Computed values

[r2SCAN+rVV10] InAlWO₆ (No. 149): cell volume (9 atoms) = 93.96 Å³
[HSE06] K2NiF4-type Ba₂PbO₄: cell volume = 246.0 Å³, number of formula units Z = 2, volume per atom = 17.57 Å³